Computed values

Formula & Space group & Method & Volume [Å³ per atom] \\
\hline
orthorhombic MoBC & Cmcm, orthorhombic & r²SCAN & 8.9 \\
orthorhombic Ag4Au3Sn & Immm, orthorhombic & r²SCAN & 18.2 \\